Computed values

* LiMgGaAlPbBi (Pm): r²SCAN volume of the unit cell (72 atoms) 1753 Å³, volume per atom 24.35 Å³
* K2CdCl4 (C2/m): r²SCAN unit cell volume (Z = 2) 379.5 Å³, volume per atom 27.11 Å³